Hf2NS [P63/mmc] was studied in HSE06 hybrid DFT, where its calculated VBM–CBM gap equals 0.00 eV. hexagonal lanthanum iron silicide (LaFe₆Si₆) [No. 191] was studied in r2SCAN meta-GGA, where its average net Bader charge per La atom equals 1.23 e, its average net Bader charge per Fe atom equals 0.05 e and its average net Bader charge per Si atom equals -0.26 e. triclinic C₂₆H₄₈N₂O₄ [No. 2] was studied in r2SCAN+rVV10, where its m_h* (15° from b) equals 12 m0. Y2ZnMnO6 [P21/c] was studied in HSE06 hybrid DFT, where its largest absolute integrated magnetization in any Mn atomic sphere equals 2.63 Bohr magnetons. Within r2SCAN + SOC, HoAuGe [P63mc] (remark: The undoped crystal's own electrons and holes change the coefficient by 10 μV/K or more up to 10²⁰ per cm³ at 300 K, up to 10²⁰ at 600 K and up to 10²⁰ at 900 K, and the second set's often at heavier doping and lower temperature too. Those values, of which some even have their sign reversed, hang on the overlap, and on giving electrons and holes the same relaxation time. r2SCAN can close a real gap. In the DFT code and without spin-orbit coupling, HSE06 gives these bands no gap) is found to have a thermoelectric power of the undoped crystal parallel to the a axis at 300 K of -32 uV/K, a thermoelectric power of the undoped crystal parallel to the a axis at 600 K of -25 uV/K, a thermoelectric power of the undoped crystal parallel to the a axis at 900 K of -15 uV/K, an intrinsic S_cc(300 K) of -48 uV/K, an intrinsic S_cc(600 K) of -56 uV/K and an intrinsic S_cc(900 K) of -46 uV/K. tetragonal NbCu₂Zn₃ intermetallic [No. 123] was studied in GGA-PBEsol, where its lowest optical phonon frequency at Γ (imaginary shown as negative) equals 107.6 cm-1, its phonon resistivity ρ_ph perpendicular to c at T = 300 K equals 10.47 μΩ-cm, its phonon-limited resistivity along the c axis at 300 K equals 16.71 μΩ-cm, its total EPC strength λ equals 0.454 and its conduction-electron mean free path at 300 K equals 8.732 nm. Within r2SCAN meta-GGA, monoclinic Ag1 C4 Ca3 O12 [No. 5] is found to have a density of 3.08 g cm⁻³. monoclinic Y₂Cu₃Al₉ intermetallic [No. 15] was studied in r2SCAN meta-GGA, where its EFG V_zz (Y) equals -1.99 ×10²¹ V/m² and its EFG asymmetry parameter η at the Y site equals 0.27. CaAgF4 [I41/a] was studied in r2SCAN meta-GGA, where its elastic constant C11 equals 147 GPa, its elastic constant C12 equals 103 GPa, its elastic constant C13 equals 42.2 GPa, its elastic constant C33 equals 55.4 GPa, its elastic constant C44 equals 18.9 GPa and its elastic constant C66 equals 47.1 GPa. Within r2SCAN meta-GGA, triclinic Cl3 O3 P1 Sn1 [No. 2] is found to have an atomic volume of 25.7 Å3/atom. The sodium self-interstitial in cubic As4 Ge1 Na8 [No. 227] (in the growth limit that most favours this defect) was studied in r2SCAN with HSE06 band edges (remark: further charges may be stable), where its energy of formation for net charge +1 with the electron chemical potential at the VBM equals -0.21 eV. Within r2SCAN+rVV10, amorphous Si86N14 at 2.564 g/cm³ (remark: a learned potential made the glass; this method failed its lab check; its conductivities tend to be low) is found to have a harmonic (Allen-Feldman) thermal conductivity at 600 K of 0.869 W/(m K).